Simulation summary

With DFT (r2SCAN), we obtain for CrB-type YSi (Cmcm) a highest phonon energy of 42 meV.
Calculations on Ni3PtSi4 (P21/m, no. 11) with DFT (r2SCAN) yield a highest phonon energy of 54 meV.
With DFT (r2SCAN), we obtain for Sc3As2Se (Immm, no. 71) a highest phonon energy of 33 meV.
With DFT (r2SCAN), we obtain for Cu6Zn (R-3, no. 148) a highest phonon energy of 31 meV.
With DFT (r2SCAN), we obtain for SmIr2Ge2 (P4/nmm) a highest phonon energy of 36 meV.
Calculations on V3GaC (Cmcm, no. 63) with DFT (r2SCAN) yield a highest phonon energy of 86 meV.
With DFT (r2SCAN), we obtain for CaIr2Ge2 (I4/mmm, no. 139) a highest phonon energy of 38 meV.
Calculations on 211 MAX phase Ta2AlC with PBEsol+SOC yield a highest phonon energy of 87 meV.
With PBEsol+SOC, we obtain for SrZnSn (P63/mmc, no. 194) a highest phonon energy of 24 meV.
With DFT (r2SCAN), we obtain for DyPd2Ge2 (I4/mmm, no. 139) a highest phonon energy of 34 meV.
With DFT (r2SCAN), we obtain for YNi2B2C (I4/mmm, no. 139) a highest phonon energy of 160 meV.
Calculations on Mg2Rh4GaSn (P4/mmm, no. 123) with DFT (r2SCAN) yield a highest phonon energy of 42 meV.
Calculations on LaNi2Si (R-3m) with DFT (r2SCAN) yield a highest phonon energy of 47 meV.
With DFT (r2SCAN), we obtain for SrPdAs (P63/mmc, no. 194) a highest phonon energy of 28 meV.
With PBEsol+SOC, we obtain for La2IrIn8 (P4/mmm) a highest phonon energy of 22 meV.